DFT results

Task: estimate the vdW-DF-cx result for Ga6P5As [R3].
Answer: conventional cell volume (hexagonal axes, Z = 3) 765.9 Å³

Task: estimate the r2SCAN result for InGaSiS4 [I-4].
Answer: conventional cell volume (Z = 2) 360.6 Å³ and volume per atom 25.76 Å³

Q: What does PBEsol give for GaN (gallium(III) nitride)?
A: The conventional cell volume is 45.50 Å³ and the number of formula units Z is 2.

Q: What does r2SCAN give for L12 trinickel aluminide?
A: The conventional cell volume (4 atoms) is 43.84 Å³.

Task: estimate the SOGGA11 result for Fe7Ni2 [P-3m1].
Answer: conventional cell volume 111.6 Å³ and number of atoms in the cell 9

Task: estimate the r2SCAN result for ThS (thorium monosulfide) [Fm-3m].
Answer: conventional cell volume 187.4 Å³ and number of atoms in the cell 8

Task: estimate the rev-vdW-DF2 result for Ta2IrCo5 [Amm2].
Answer: conventional cell volume (Z = 2) 198.3 Å³

Task: estimate the r2SCAN result for YNi4In [F-43m].
Answer: conventional cell volume 341.3 Å³, number of formula units Z 4 and volume per atom 14.22 Å³

Q: What does r2SCAN give for CoRh2In [Fm-3m]?
A: The conventional cell volume (Z = 4) is 234.6 Å³.

Task: estimate the r2SCAN result for Co8Al [I4/mmm].
Answer: conventional cell volume (18 atoms) 199.4 Å³ and volume per atom 11.08 Å³

Task: estimate the rVV10 result for C2H4N2S2 [P21/c].
Answer: conventional cell volume 242.0 Å³, number of atoms in the cell 20 and volume per atom 12.10 Å³

Task: estimate the PBE result for Pd4S (tetrapalladium sulfide) [P-421c].
Answer: conventional cell volume (10 atoms) 151.9 Å³ and volume per atom 15.19 Å³

Task: estimate the MACE-MPA-0 (machine-learned potential) result for AlIn2GaO6 [R3].
Answer: conventional cell volume (hexagonal axes, 30 atoms) 335.5 Å³

Task: estimate the r2SCAN result for Ba7Sr5Mo4N16 [P21].
Answer: conventional cell volume 1277 Å³ and number of atoms in the cell 64

Task: estimate the r2SCAN result for CaPd3 [P-4m2].
Answer: conventional cell volume 215.8 Å³ and number of formula units Z 3

Q: What does PET-MAD-S 1.6 (machine-learned potential) give for Ti3Mo4 [I4/mmm]?
A: The conventional cell volume (Z = 2) is 222.8 Å³.

Task: estimate the PET-OMat-S (machine-learned potential) result for InMnF3 [Ama2] (remark: not the ground state).
Answer: conventional cell volume 420.0 Å³ and number of formula units Z 4

Q: What does HSE06 give for antiperovskite Cr3PtN?
A: The conventional cell volume (Z = 1) is 54.53 Å³.

Task: estimate the MACE-MPA-0 (machine-learned potential) result for ScCoPt2 [P4/mmm].
Answer: conventional cell volume 60.72 Å³ and number of atoms in the cell 4

Q: What does HSE06 give for LiAl(CO3)2 [R-3]?
A: The conventional cell volume (hexagonal axes, 30 atoms) is 263.1 Å³.

Q: What does r2SCAN give for VRe [Pm-3m]?
A: The conventional cell volume is 27.54 Å³ and the number of formula units Z is 1.

Task: estimate the PBEsol result for FeCoGa2 [P4/mmm].
Answer: conventional cell volume (4 atoms) 46.06 Å³

Task: estimate the PET-OMat-S+D3(BJ) (machine-learned potential) result for tetragonal zircon BiVO4 [I41/amd].
Answer: conventional cell volume (Z = 4) 349.5 Å³ and volume per atom 14.56 Å³

Task: estimate the PBEsol result for Dy3AlN [Pm-3m].
Answer: conventional cell volume (5 atoms) 105.6 Å³